HISS run on LaGdCo₆B₄ in P6/mmm (remark: another spin order may be lower) finished: total magnetic moment per formula unit = 9.64 μB
r²SCAN run on ErPtIn in P6̄2m (remark: 4f moments left out) finished: total magnetic moment per formula unit = 0.00 μB
GGA-PBEsol run on Mn3Si in Pm-3n (remark: the magnetic order is undecided) finished: total magnetic moment per formula unit = 0.00 μB
r²SCAN run on Cr2In4Se7S in Cm (remark: another spin order may be lower) finished: total magnetic moment per formula unit = 7.55 μB
r2SCAN+rVV10 run on In₂Ga₃As₃S₃ in Pmm2 finished: total magnetic moment per formula unit = 0.00 μB
revPBE run on Cr₂PBi in P6̄m2 (remark: another spin order may be lower) finished: total magnetic moment per formula unit = 5.98 μB
r²SCAN run on Li₂AgAl₂ in R3̄m finished: total magnetic moment per formula unit = 0.00 μB
GGA-PBEsol run on MnFe in Pm3̄m (remark: other calculations of this phase find no net moment) finished: total magnetic moment per formula unit = 3.07 μB
r²SCAN run on Cr3Ru2CdGe in P4/nmm finished: total magnetic moment per formula unit = 0.99 μB
r²SCAN run on SbF₃ in Ama2 finished: total magnetic moment per formula unit = 0.00 μB
GGA-PBE run on CoCrFeO₄ in Imma (remark: not the ground state) finished: total magnetic moment per formula unit = 6.99 μB
HSE run on layered LiMoO2 in R-3m finished: total magnetic moment per formula unit = 0.00 μB
r²SCAN run on Fe4Ni15Ge in P4/mmm (remark: the magnetic order is undecided) finished: total magnetic moment per formula unit = 22.26 μB
OFR2 run on Li₂MnTeO₆ in C2 (remark: another spin order may be lower) finished: total magnetic moment per formula unit = 3.0 μB
r2SCANh run on SnGeO₄ in Cmmm finished: total magnetic moment per formula unit = 0.00 μB
r²SCAN run on Cs₂NiAs₂ in Immm (remark: the magnetic order is undecided) finished: total magnetic moment per formula unit = 0.00 μB